PBEsol run on CdTe3Zn2 (space group I-4m2) finished: volume of the conventional unit cell = 359.4 Å³, number of formula units Z = 2